Simulation summary

Q: What does GGA-PBE give for Co2 Hf1 Si2 (I4/mmm)?
A: The cell volume is 133.2 Å³ and the number of formula units Z is 2.

Task: estimate the r²SCAN result for Zr2MnRh (Immm).
Answer: cell volume 539.1 Å³ and number of formula units Z 8

Task: estimate the r2SCAN+U result for Fe1 O6 Sm3 (Cmc2$_1$).
Answer: cell volume (40 atoms) 572.8 Å³

Task: estimate the r²SCAN result for Ba1 O1 (P6$_3$/mmc).
Answer: cell volume (4 atoms) 99.48 Å³

Q: What does r²SCAN give for TaWMo2P4 (Amm2)?
A: The cell volume is 236.1 Å³ and the number of atoms in the cell is 16.

Q: What does r²SCAN give for rock salt ZrC (Fm$\bar{3}$m)?
A: The cell volume (8 atoms) is 104.6 Å³.

Q: What does r²SCAN give for Tm2In (P63/mmc)?
A: The cell volume (6 atoms) is 160.0 Å³.

Q: What does PET-OMat-S (machine-learned potential) give for MgCuF4 (Cmmm)?
A: The cell volume is 138.1 Å³ and the number of atoms in the cell is 12.

Task: estimate the PET-OMAD-S (machine-learned potential) result for Ge3Sn3N8 (P-6).
Answer: cell volume 197.3 Å³ and number of formula units Z 1

Task: estimate the r²SCAN result for Mg3 S8 Zn5 (P3m1).
Answer: cell volume 331.1 Å³ and number of formula units Z 1

Task: estimate the MACE-MPA-0 (machine-learned potential) result for Ga1 Na1 S1 Se1 (P3m1).
Answer: cell volume (4 atoms) 81.89 Å³

Task: estimate the PET-MAD-S 1.6 (machine-learned potential) result for Tl2SbBi (I-42d).
Answer: cell volume (Z = 4) 623.1 Å³

Task: estimate the r2SCAN+rVV10 result for As3 Cr2 Sc1 (R3m).
Answer: cell volume (hexagonal axes, 18 atoms) 320.0 Å³ and volume per atom 17.78 Å³

Task: estimate the r²SCAN result for As4 Nb3 Te4 V1 (C2).
Answer: cell volume (Z = 2) 510.4 Å³

Task: estimate the r2SCAN+rVV10 result for Hf3 Se8 Ti1 (R$\bar{3}$m).
Answer: cell volume (hexagonal axes, 36 atoms) 905.0 Å³

Q: What does PBE+U give for CuAuBrI (Pmm2)?
A: The cell volume (4 atoms) is 117.2 Å³.

Q: What does GGA-PBEsol give for B4 Bi1 P1 Sb2 (Pmm2)?
A: The cell volume is 133.3 Å³, the number of formula units Z is 1 and the volume per atom is 16.66 Å³.

Q: What does PET-OMAD-S (machine-learned potential) give for RbTaSI2Cl2 (C2)?
A: The cell volume (Z = 2) is 474.6 Å³.

Task: estimate the SevenNet-0 (machine-learned potential) result for Ag4 La3 Pd4 (Immm).
Answer: cell volume (Z = 2) 489.6 Å³

Task: estimate the MACE-MPA-0 (machine-learned potential) result for Mo2 Pt1 Rh1 (P3m1).
Answer: cell volume (8 atoms) 123.0 Å³ and volume per atom 15.38 Å³

Q: What does r2SCAN+rVV10 give for Co2 Pd1 Se12 Ta4 (C2/m)?
A: The cell volume (Z = 2) is 812.8 Å³.

Q: What does GGA-PBEsol give for Pd1 Pt1 (P6$_3$/mmc)?
A: The cell volume (4 atoms) is 59.10 Å³ and the volume per atom is 14.78 Å³.

Task: estimate the LDA result for Al3 In1 Sb4 (P$\bar{4}$3m).
Answer: cell volume 240.0 Å³ and number of formula units Z 1

Task: estimate the PW91 result for beta-quartz GeO$_2$ (P6$_2$22).
Answer: cell volume (9 atoms) 152.1 Å³